* Li6NBr3 (Ibca): r²SCAN gap slope with pressure 92.3 meV/GPa, theoretical gap slope with log volume -2.36 eV, theoretical least direct gap slope with log volume -2.36 eV, hydrostatic bulk modulus 25.6 GPa
* MgNiP2O7 (C2): r2SCAN+U bulk modulus 140 GPa